Gd₂Ni₈SiGe [Immm, no. 71] by HSE06 → unit cell volume 330.9 Å³, number of formula units Z 2
Hf₄Mn [Ibam, no. 72] by PET-OMat-S (machine-learned potential) → unit cell volume 411.0 Å³, number of formula units Z 4
Hf₃C₂N [P-3m1, no. 164] by r²SCAN → unit cell volume (Z = 1) 73.32 Å³, volume per atom 12.22 Å³
IrGa [C2/m, no. 12] by r²SCAN → unit cell volume (Z = 8) 223.8 Å³
Ru₂Ir₃Si₁₀ [I4/mmm, no. 139] by PET-OMat-S (machine-learned potential) → unit cell volume 466.3 Å³, number of atoms in the cell 30
KLaS₂ [R-3m, no. 166] by CHGNet 0.3.0 (machine-learned potential) → unit cell volume (hexagonal axes) 353.6 Å³, number of formula units Z 3, volume per atom 29.46 Å³
NaIn₃P₂Se₂ [P-4m2, no. 115] by PBEsol+D3(BJ) → unit cell volume 214.2 Å³, number of atoms in the cell 8
In₂S₃ [R-3m, no. 166] by r²SCAN+rVV10 → unit cell volume (hexagonal axes, 15 atoms) 336.4 Å³
Zr₃Nb₃N₄O₆ [Amm2, no. 38] by SevenNet-0 (machine-learned potential) → unit cell volume (Z = 2) 444.9 Å³, volume per atom 13.90 Å³
La3InTe2 [Immm] by r²SCAN+rVV10 → unit cell volume (12 atoms) 412.2 Å³
Ac₂NSeI [C2/m, no. 12] by PBEsol → unit cell volume 609.2 Å³, number of atoms in the cell 20
Ca2MgY [P4mm] by PET-OMAD-S (machine-learned potential) → unit cell volume 132.1 Å³, number of formula units Z 1
RhIr₂ [I4/mmm, no. 139] by r²SCAN → unit cell volume (Z = 2) 84.24 Å³
Co2ZnB2 [Cmmm] by r²SCAN → unit cell volume (10 atoms) 89.90 Å³
TlCuAsO₄ [C2/c, no. 15] by r²SCAN+U → unit cell volume (Z = 8) 899.9 Å³
Ba₆RuOsN₆O [R3, no. 146] by SevenNet-0 (machine-learned potential) → unit cell volume (hexagonal axes, 45 atoms) 1012 Å³
CuPt-ordered InP₀.₅As₀.₅ by PBEsol → unit cell volume (hexagonal axes, 12 atoms) 319.6 Å³, volume per atom 26.63 Å³
ordered Cd₀.₂₅Zn₀.₇₅Se [P-4m2, no. 115] by PBEsol+U → unit cell volume 190.2 Å³, number of atoms in the cell 8, volume per atom 23.77 Å³
HfOsCoGa [F-43m, no. 216] by mBEEF → unit cell volume (Z = 4) 226.8 Å³
BeTeCl₂ [I-4m2, no. 119] by r²SCAN+rVV10 → unit cell volume (24 atoms) 547.4 Å³, volume per atom 22.81 Å³
K₃RbSeTe₄ [Ima2, no. 46] by PBEsol+D3 → unit cell volume 1422 Å³, number of atoms in the cell 36
Ca₃ZnO₄ [Pm, no. 6] by r²SCAN → unit cell volume 121.4 Å³, number of atoms in the cell 8
Li₂CuP [P6₃/mmc, no. 194] by r²SCAN+rVV10 → unit cell volume (Z = 2) 105.8 Å³
CaHgAs [P6₃/mmc, no. 194] by vdW-DF2 → unit cell volume (6 atoms) 166.1 Å³